Simulation summary

Within PBEsol+DMFT at 600 K, paramagnetic, tetragonal tungsten bronze Nb$_{5}$O$_{15}$Sr$_{3}$ is found to have a mass enhancement m*/m from DFT+DMFT of 1.10, a Sommerfeld coefficient γ per formula unit from DMFT of 9.1 mJ/(mol K²), a DMFT instantaneous local magnetic moment of 1.373 μB, a DMFT persistent local moment of 0.08 μB and a charge gap of the paramagnetic DMFT solution of 0.0 eV.
Within r2SCAN+DMFT at 600 K, paramagnetic, ruthenium iridium oxide (Ru$_{3}$IrO$_{8}$) (Immm) is found to have a mass enhancement m*/m from DFT+DMFT of 1.31, a Sommerfeld coefficient γ per formula unit from DMFT of 15.9 mJ/(mol K²), a DMFT instantaneous local magnetic moment of 1.506 μB, a DMFT persistent local moment of 0.27 μB and a charge gap of the paramagnetic DMFT solution of 0.0 eV.